## VS (P-6m2)
PET-OMAD-S (machine-learned potential) results
entropy at 298.15 K: 38.62 J/(mol K)
expt.: VS (B8, P63/mmc): standard entropy 60.7 J/(mol K) (298 K)

## AlNb (P6_3/mmc, #194)
PET-OMAD-S (machine-learned potential) results
entropy at 298.15 K: 57.96 J/(mol K)